{"compound": "Cd2Ru2O7", "space_group": "Fd-3m, #227", "method": "r²SCAN", "total magnetic moment [μB per formula unit]": 0.00}
{"compound": "K3Li5Bi2", "space_group": "P-3m1, #164", "method": "GGA-PBEsol", "total magnetic moment [μB per formula unit]": 0.00}
{"compound": "FeNiB2", "space_group": "Amm2", "method": "vdW-DF-C09", "remark": "other calculations of this phase find no net moment", "total magnetic moment [μB per formula unit]": 0.86}
{"compound": "NaTbSe2", "space_group": "R-3m, #166", "method": "PBE0", "remark": "other calculations of this phase find no net moment", "total magnetic moment [μB per formula unit]": 6.0}
{"compound": "CuScTi12O26", "space_group": "C2/m", "method": "r²SCAN+U", "total magnetic moment [μB per formula unit]": 0.00}
{"compound": "CaCrF4", "space_group": "P4/mcc, #124", "method": "r²SCAN", "total magnetic moment [μB per formula unit]": 0.00}
{"compound": "Sr2NiZrO6", "space_group": "I4/m", "method": "r²SCAN", "total magnetic moment [μB per formula unit]": 0.00}
{"compound": "Lu2GeTe4", "space_group": "Fd-3m, #227", "method": "r²SCAN+rVV10", "total magnetic moment [μB per formula unit]": 0.00}
{"compound": "HfMnPdRh", "space_group": "F-43m, #216", "method": "SCAN", "remark": "another spin order may be lower", "total magnetic moment [μB per formula unit]": 4.68}
{"compound": "ThSe", "space_group": "Cmcm, #63", "method": "r²SCAN", "total magnetic moment [μB per formula unit]": 0.00}
{"compound": "U4Pd3PtAu16", "space_group": "P-43m, #215", "method": "BEEF-vdW", "remark": "another spin order may be lower", "total magnetic moment [μB per formula unit]": 10.40}
{"compound": "Ni3(BO3)2 kotoite", "method": "PBE+U", "remark": "in its own antiferromagnetic order", "total magnetic moment [μB per formula unit]": 0.00}